crystal; functional; remark; result
bilayer ZrGeTe; r2SCAN+rVV10; this method failed a lab check: work of separation; reversible work of separation per unit interface area 0.479 J/m²
tetragonal CuAlS2(101)/hexagonal Si3N4(10-10) junction; r2SCAN+rVV10; -; "work of separation (WoS) 1.46 J/m²; shortest distance across the interface 1.72 angstrom; interface dipole potential -0.06 eV"
cubic TiC(100)/orthorhombic Sb2S3(100) junction; r2SCAN+rVV10; this method failed a lab check: work of separation; work of separation (WoS) 0.549 J/m²
Pnnm NiSb2(010) on Pm-3n Nb3Au(100); r2SCAN+rVV10; -; "work of separation (WoS) 2.89 J/m²; shortest distance across the interface 2.51 angstrom; contact potential difference Φ(NiSb2) − Φ(Nb3Au) 0.810 eV"
tetragonal TaTe4(100)/rock-salt TmN(100) junction; r2SCAN+rVV10; this method failed a lab check: work of separation; work of separation (WoS) 0.598 J/m²
P63/mmc VP(10-10) on Pm-3m LaPd3(110); r2SCAN+rVV10; -; "work of separation (WoS) 2.82 J/m²; shortest distance across the interface 2.29 angstrom; contact potential difference Φ(VP) − Φ(LaPd3) 0.76 eV"
Pna21 MgGeN2(100) on C2/m HgCdO2(100); r2SCAN+rVV10; -; "work of separation (WoS) 1.25 J/m²; shortest distance across the interface 1.86 angstrom; interface dipole potential 0.34 eV"
orthorhombic Ba5Sb4(201)/cubic ErNiSb(110) junction; r2SCAN+rVV10; -; "work of separation (WoS) 1.51 J/m²; shortest distance across the interface 2.52 angstrom; interface dipole potential -1.06 eV"
cubic ErSb(100)/tetragonal InGaP2(100) [zincblende (110)] junction; r2SCAN+rVV10; this method failed a lab check: work of separation; work of separation (WoS) 0.68 J/m²
hexagonal Sr(0001)/rutile IrO2(110) junction; r2SCAN+rVV10; -; "work of separation (WoS) 3.62 J/m²; shortest distance across the interface 2.32 angstrom; contact potential difference Φ(Sr) − Φ(IrO2) -3.34 eV"
cubic MgAg(110)/tetragonal Hf5Te4(100) junction; r2SCAN+rVV10; -; "work of separation (WoS) 0.749 J/m²; shortest distance across the interface 2.74 angstrom; contact potential difference Φ(MgAg) − Φ(Hf5Te4) 0.665 eV"
TiSi2(021) (Cmcm)/perovskite YScO3(100) junction; r2SCAN+rVV10; this method failed a lab check: work of separation; work of separation (WoS) 1.38 J/m²